Simulation summary

Cd2SSe (space group No. 115) was studied in SCAN, where its conventional cell volume equals 107.3 Å³ and its number of formula units Z equals 1.
HfSi5N8 (space group Pm) was studied in PET-MAD-S 1.6 (machine-learned potential), where its volume of the unit cell equals 159.6 Å³ and its number of formula units Z equals 1.
In3Ga2Te3Se2 (space group No. 139) was studied in PBEsol, where its unit-cell volume equals 509.8 Å³ and its number of formula units Z equals 2.
the Ca-Rh compound CaRh2 (space group No. 227) was studied in r2SCAN, where its conventional cell volume (24 atoms) equals 422.2 Å³.
Within Stillinger-Weber (force field), Zn6S5Se (space group No. 156) is found to have a unit-cell volume of 243.9 Å³, a number of atoms in the cell of 12 and a volume per atom of 20.32 Å³.
the Nb-Cu compound NbCu (space group No. 166) was studied in PET-OMat-S (machine-learned potential), where its cell volume V (hexagonal axes) equals 93.85 Å³ and its number of atoms in the cell equals 6.
Within rev-vdW-DF2, Hf2ZrSe3Te3 (space group P3m1) is found to have a unit cell volume (Z = 1) of 245.8 Å³ and a volume per atom of 27.31 Å³.
the Y-Cu compound YCu (space group No. 221) was studied in HSEsol, where its cell volume equals 41.04 Å³, its number of atoms in the cell equals 2 and its volume per atom equals 20.52 Å³.
BaSrPb6 (space group Fm-3m) was studied in PBEsol, where its unit cell volume equals 988.5 Å³ and its number of formula units Z equals 4.
Within r2SCAN, Sr2GaNbO6 (strontium gallium niobium oxide) (space group No. 87) is found to have a unit cell volume (Z = 2) of 246.2 Å³ and a volume per atom of 12.31 Å³.
RbAgBi2O4 (rubidium silver bismuth oxide) (space group No. 12) was studied in optB86b-vdW, where its unit cell volume equals 325.9 Å³ and its number of formula units Z equals 2.
TaPtS2Te2 (space group No. 10) was studied in LDA (remark: doubtful: it relaxed to a cell whose proportions differ from the given one's by over 8%), where its conventional cell volume equals 124.9 Å³, its number of atoms in the cell equals 6 and its volume per atom equals 20.82 Å³.